r2SCAN predicts that TiV5Pt2 (P-4m2, no. 115) has an energy above hull of 16 meV/atom, a cohesive energy of 5.45 eV/atom, a states at Fermi level of 0.87 per eV per atom, an unenhanced Sommerfeld coefficient of 16.40 mJ/(mol K²), a density of 10.25 g/cm³ and a formation energy with spin-orbit coupling of -0.538 eV/atom.

PBEsol+DMFT gives the (11-20) surface of Ti2RhNiSb2 (R3m, no. 160) (4.2 Å film) an electronic heat capacity coefficient γ of 33.900 mJ/(mol K²).

r2SCAN gives ordered AuIn0.5Ga0.5 (C2/m, no. 12) an energy above hull of 75 meV/atom, a cohesive energy of 3.20 eV/atom, a states at Fermi level of 0.32 per eV per atom, an unenhanced Sommerfeld coefficient of 1.52 mJ/(mol K²), a density of 11.51 g/cm³ and a formation energy with spin-orbit coupling of -0.171 eV/atom.

r2SCAN predicts that MgPd9Ga2 (P4/mmm, no. 123) has an energy above hull of 47 meV/atom, a cohesive energy of 4.14 eV/atom, a states at Fermi level of 0.89 per eV per atom, an unenhanced Sommerfeld coefficient of 25.2 mJ/(mol K²) and a density of 10.47 g/cm³.

r2SCAN predicts that Hf4Ni3Pt (Pmm2, no. 25) has an energy above hull of 17 meV/atom, a cohesive energy of 6.30 eV/atom, a states at Fermi level of 0.55 per eV per atom, an unenhanced Sommerfeld coefficient of 10.32 mJ/(mol K²), a density of 13.46 g/cm³ and a formation energy with spin-orbit coupling of -0.671 eV/atom.

Experimentally, Er3Al2 (phase not stated) has a density of 7.339 g/cm³ (X-ray density). r2SCAN gives Er3Al2 (P42/mnm, no. 136) an energy above hull of 12 meV/atom, a states at Fermi level of 0.63 per eV per atom, an unenhanced Sommerfeld coefficient of 7.40 mJ/(mol K²), a density of 7.43 g/cm³ and a net moment without 4f moments of 0.00 μB per formula unit.

r2SCAN gives Ba4Pd2Al3 (C2/m) an energy above hull of 56 meV/atom, a cohesive energy of 3.46 eV/atom, a states at Fermi level of 0.61 per eV per atom, an unenhanced Sommerfeld coefficient of 12.87 mJ/(mol K²) and a density of 4.95 g/cm³.

r2SCAN predicts that Y5Fe2Cu (I4/mcm, no. 140) has an energy above hull of 104 meV/atom, a cohesive energy of 4.19 eV/atom, a states at Fermi level of 0.84 per eV per atom, an unenhanced Sommerfeld coefficient of 15.92 mJ/(mol K²) and a density of 5.26 g/cm³.

r2SCAN predicts that Ba2IrPt3Ge4 (P-4m2) has an energy above hull of 71 meV/atom, a cohesive energy of 5.12 eV/atom, a states at Fermi level of 0.50 per eV per atom, an unenhanced Sommerfeld coefficient of 11.8 mJ/(mol K²), a density of 10.79 g/cm³ and a formation energy with spin-orbit coupling of -0.724 eV/atom.

r2SCAN predicts that zircon-type LuVO4 (I41/amd) has a vibrational entropy (50 K) of 8.4 J/(mol K), a vibrational entropy (100 K) of 31.8 J/(mol K), a vibrational entropy (200 K) of 81.0 J/(mol K), a vibrational entropy (298 K) of 121.8 J/(mol K), a vibrational entropy (600 K) of 208.8 J/(mol K) and a vibrational entropy (1000 K) of 280.8 J/(mol K).

PBEsol+DMFT predicts that TiCoAl2 (P4/mmm, no. 123) has an electronic heat capacity coefficient γ of 13.132 mJ/(mol K²).

Measurements on TiN (Fm-3m) find a Sommerfeld coefficient of 3.3 mJ/(mol K²) (B1, low-temperature specific heat). PBEsol+DMFT gives titanium mononitride (TiN) an electronic heat capacity coefficient γ of 2.328 mJ/(mol K²).

r2SCAN gives amorphous Zr67Ti33 (remark: a learned potential made the glass; some cells are partly ordered) a vibrational entropy at 300 K of 4.56 k_B per atom and a zero-point energy of 26.5 meV/atom.

PBEsol gives VRh (P4/mmm) a lowest optical phonon at the zone centre (negative if imaginary) of 178.3 cm⁻¹, a mean linear thermal expansion coefficient at 300 K of 8.861 10⁻⁶/K, a mean Grüneisen parameter at 300 K of 2.273, a heat capacity at constant pressure at 300 K of 49.06 J/(mol K) and an entropy at 298.15 K of 64.56 J/(mol K).

PBEsol+DMFT predicts that CoRu2Ag (P4/mmm, no. 123) has an electronic heat capacity coefficient γ of 27.916 mJ/(mol K²).

r2SCAN gives Pt4Zn (I4/m, no. 87) an energy above hull of 49 meV/atom, a cohesive energy of 5.10 eV/atom, a states at Fermi level of 1.00 per eV per atom, an unenhanced Sommerfeld coefficient of 11.80 mJ/(mol K²), a density of 18.77 g/cm³ and a formation energy with spin-orbit coupling of -0.245 eV/atom.